tetragonal RhNiY2 (P4/mmm) was studied in r2SCAN, where its colour CIELAB (L*) equals 71, its colour CIELAB (a*) equals 9, its colour CIELAB (b*) equals 3 and its colour CIELAB (C*) equals 9.
Rh2GaAl (Fm-3m) was studied in r2SCAN, where its colour CIELAB (L*) equals 71, its colour CIELAB (a*) equals 3, its colour CIELAB (b*) equals -3 and its colour CIELAB (C*) equals 4.
cubic Cu3AgLi4F12 (Im-3) was studied in r2SCAN+U, where its colour CIELAB (L*) equals 31, its colour CIELAB (a*) equals -8, its colour CIELAB (b*) equals 4 and its colour CIELAB (C*) equals 9.
Within r2SCAN, Ir2VSi (P4/mmm) is found to have a colour CIELAB (L*) of 77, a colour CIELAB (a*) of -2, a colour CIELAB (b*) of 2 and a colour CIELAB (C*) of 3.
Within r2SCAN, trigonal CdMgEuAs2 (P3m1) is found to have a colour CIELAB (L*) of 64, a colour CIELAB (a*) of -1, a colour CIELAB (b*) of -8 and a colour CIELAB (C*) of 8.
rhombohedral Sn2AuSe (R-3m) was studied in r2SCAN+rVV10, where its colour CIELAB (L*) equals 88, its colour CIELAB (a*) equals -2, its colour CIELAB (b*) equals 0.00 and its colour CIELAB (C*) equals 2.
Within r2SCAN, tetragonal AlGaZn (I4mm) is found to have a colour CIELAB (L*) of 95, a colour CIELAB (a*) of -1, a colour CIELAB (b*) of -1 and a colour CIELAB (C*) of 2.
Within r2SCAN, tetragonal Ga3Pd12Sb (P4/mmm) is found to have a colour CIELAB (L*) of 84, a colour CIELAB (a*) of 0.00, a colour CIELAB (b*) of -1 and a colour CIELAB (C*) of 1.
monoclinic GaNi4Nb (C2/m) was studied in r2SCAN, where its colour CIELAB (L*) equals 79, its colour CIELAB (a*) equals 0.00, its colour CIELAB (b*) equals -2 and its colour CIELAB (C*) equals 2.
SrCa2GaO (P4/mmm) was studied in r2SCAN, where its colour CIELAB (L*) equals 65, its colour CIELAB (a*) equals -4, its colour CIELAB (b*) equals -4 and its colour CIELAB (C*) equals 5.
Within r2SCAN, rhombohedral CuNi8Zr3 (R3m) is found to have a colour CIELAB (L*) of 82, a colour CIELAB (a*) of 1, a colour CIELAB (b*) of 4 and a colour CIELAB (C*) of 4.
cubic RuCoMnV (F-43m) was studied in r2SCAN, where its colour CIELAB (L*) equals 85, its colour CIELAB (a*) equals -3, its colour CIELAB (b*) equals -1 and its colour CIELAB (C*) equals 3.
tetragonal In7Pt2Sc (I4/mmm) was studied in r2SCAN, where its colour CIELAB (L*) equals 83, its colour CIELAB (a*) equals -1, its colour CIELAB (b*) equals -2 and its colour CIELAB (C*) equals 2.
Within r2SCAN, tetragonal Ni4LaSb2 (P42/mnm) is found to have a colour CIELAB (L*) of 75, a colour CIELAB (a*) of 1, a colour CIELAB (b*) of 5 and a colour CIELAB (C*) of 5.
Within r2SCAN, Rh5AuIn4 (P4/mmm) is found to have a colour CIELAB (L*) of 78, a colour CIELAB (a*) of -3, a colour CIELAB (b*) of 5 and a colour CIELAB (C*) of 6.
tetragonal Al6CuBa (P4/mmm) was studied in r2SCAN, where its colour CIELAB (L*) equals 81, its colour CIELAB (a*) equals 0.00, its colour CIELAB (b*) equals -4 and its colour CIELAB (C*) equals 4.
Within r2SCAN, monoclinic SnZnAg3 (P21/m) is found to have a colour CIELAB (L*) of 88, a colour CIELAB (a*) of 1, a colour CIELAB (b*) of 6 and a colour CIELAB (C*) of 6.
orthorhombic Bi2Pd5Ba (Immm) was studied in r2SCAN, where its colour CIELAB (L*) equals 77, its colour CIELAB (a*) equals 0.00, its colour CIELAB (b*) equals 6 and its colour CIELAB (C*) equals 6.
hexagonal Ti4AlC2Bi (P-6m2) was studied in r2SCAN, where its colour CIELAB (L*) equals 75, its colour CIELAB (a*) equals 3, its colour CIELAB (b*) equals 7 and its colour CIELAB (C*) equals 7.
Within r2SCAN, orthorhombic GaAgCa2 (Amm2) is found to have a colour CIELAB (L*) of 79, a colour CIELAB (a*) of 2, a colour CIELAB (b*) of 1 and a colour CIELAB (C*) of 2.
monoclinic Ni3La3Si (C2/m) was studied in r2SCAN, where its colour CIELAB (L*) equals 79, its colour CIELAB (a*) equals 0.00, its colour CIELAB (b*) equals 1 and its colour CIELAB (C*) equals 1.
Within r2SCAN, Ba2Ir2In (Immm) is found to have a colour CIELAB (L*) of 75, a colour CIELAB (a*) of 0.00, a colour CIELAB (b*) of 1 and a colour CIELAB (C*) of 1.
tetragonal ordered NbGa1.5Al1.5 (P-4m2) was studied in r2SCAN, where its colour CIELAB (L*) equals 77, its colour CIELAB (a*) equals 1, its colour CIELAB (b*) equals -1 and its colour CIELAB (C*) equals 2.
Within r2SCAN, cubic AlZnPdZr (F-43m) is found to have a colour CIELAB (L*) of 72, a colour CIELAB (a*) of 7, a colour CIELAB (b*) of 0.00 and a colour CIELAB (C*) of 7.